{"formula": "Ccce AuSn4(001) on Cmcm CaPtO3(011)", "xc": "r2SCAN+rVV10", "shortest distance across [Å]": 2.10, "interface dipole [eV]": -0.94}
{"formula": "K3BiPu2Te6", "sg": "C2/m", "xc": "r2SCAN+rVV10", "energy above hull [meV/atom]": 3, "cohesive energy [eV/atom]": 3.52, "density [g/cm³]": 5.97, "formation energy with spin-orbit coupling [eV/atom]": -1.169}